Simulation summary

| Compound | Symmetry | Functional | Result |
|---|---|---|---|
| Ba8PtSi2O14 | C2/m | DFT-r2SCAN | bulk modulus K 82 GPa |
| Sr2CuAu6Al | C2/m | DFT-r2SCAN | volume 23 Å^3/atom |